Simulation summary

Compound & Space group & Method & Result \\
\hline
TlFeNpO$_{6}$ & P$\bar{3}$1c & r2SCAN shifted to the HSE06 gap & refractive index at long wavelengths 2.40; electronic permittivity 5.77; refractive index at 589 nm 2.57; birefringence at long wavelengths 0.211; birefringence at 589 nm 0.253; onset of direct absorption at 1 per μm 2.68 eV \\
YSi contact to AlGaN$_{2}$(0001) & - & r²SCAN & interface energy 0.56 J/m² \\
TiTa$_{3}$C$_{4}$ & Pm$\bar{3}$m & r²SCAN & mean on site force constant (Ti) 204 N/m; mean on site force constant (Ta) 252 N/m; mean on site force constant (C) 261 N/m \\
Pt$_{3}$Zn$_{8}$ & C2/m & r²SCAN & states at the Fermi level 0.22 per eV per atom \\